We ran r²SCAN on PbGe4SeTe4 (space group I4/mmm) and found that its mass per unit volume is 6.595 g/cc, its average distance from each atom to its closest neighbor is 2.936 angstrom, its unit cell dimension a is 4.255 angstrom, its c lattice constant is 30.24 angstrom and its mean distance between the germanium site and the 6 closest atoms is 3.002 angstrom.